MACE-MPA-0 (machine-learned potential) gives Ag₃NiCo₃Ru (P1, #1) (P1 atomic arrangement with 40% mixed pairs) an average volume per atom of 14.0 Å³ per atom.

r²SCAN gives sillenite TiBi₁₂O₂₀ a bismuth phonon band centre of 103 cm^-1, a titanium phonon band centre of 362 cm^-1 and an oxygen phonon band centre of 362 cm^-1.

r²SCAN gives cadmium at the aluminum position (Cd_Al) (site 2 of 3) in Al₄Cu₃PtLa₂ (P-4m2, #115) (1 of 16 replaced) a DOS near EF (about ±0.4 eV) of 0.618 states/eV per atom.

r²SCAN predicts that Mn₅Sc₂B₄ (Fmmm, #69) has a magnetisation μ0M of 0.82 T and a degree of spin polarisation at the Fermi energy of -49 %.

HSE06 with spin–orbit coupling predicts that holes in the valence band of PtZnTeO₆ (P-31c, #163) has a S (300 K, doping 1e+18 cm⁻³) of 785 μV K⁻¹, a S (300 K, doping 1e+19 cm⁻³) of 587 μV K⁻¹, a S (300 K, doping 1e+20 cm⁻³) of 388 μV K⁻¹ and a S (300 K, doping 1e+21 cm⁻³) of 190 μV K⁻¹.

r2SCAN+rVV10 predicts that Ga₂BaSe₄ (I422, #97) has a Kurtz–Perry effective second-harmonic generation coefficient dKP of 0.00 pm/V and a maximum SHG coefficient d for parallel pump and harmonic polarizations of 0.00 pm/V.

r²SCAN gives AuPd₂La₂ (Cmmm, #65) an elastic stiffness C11 of 111 GPa, an elastic stiffness C12 of 70.7 GPa, an elastic stiffness C13 of 67.7 GPa, an elastic stiffness C22 of 135 GPa, an elastic stiffness C23 of 49.6 GPa and an elastic stiffness C33 of 109 GPa.

r²SCAN predicts that VNi4Pt4 (P1) has a V atomic magnetic moment μ(V) of -0.86 μB.

r²SCAN gives ErCu2Ge2 (I4/mmm) an average self-force constant of Er of 90 N/m, an average self-force constant of Cu of 94 N/m and an average self-force constant of Ge of 167 N/m.

r²SCAN gives FrLiCmO₃ (Cmcm, #63) a local magnetic moment on Cm of 5.80 μB.

LDA gives an isolated sheet of PbFI an E_vac − E_VBM of 6.70 eV.

r²SCAN gives Cu₄SrAs₂ (R-3m, #166) an unscreened Drude ħω_p of 2.89 eV, a minimum principal-axis bare plasma energy ħω_p,min of 2.64 eV, an energy of the lowest-lying plasmon of 14.39 eV, a solar absorptance of an opaque sample of 56 %, a T_vis of a 10 nm film of 25 % and a spectral extent of optical hyperbolicity of 0.00 eV.